Calculated properties

We ran r2SCAN on orthorhombic Ti3Nb3Sn2 [Pmm2] and found that its spin wave (SW) bandwidth W_SW is 336 meV.

When tetragonal Sr2CoScAsO3 [P4/nmm] is calculated with r2SCAN, the spin wave (SW) bandwidth W_SW is 87 meV.

We ran r2SCAN on monoclinic Co2RhIrSe8 [P2/m] and found that its spin wave (SW) bandwidth W_SW is 113 meV.